DFT results

- tetragonal cesium silver magnesium fluoride (Cs2AgMg2F7) in I4/mmm: DFT-r2SCAN cell volume V 374.9 Å³, number of atoms in the cell 24, volume per atom 15.62 Å³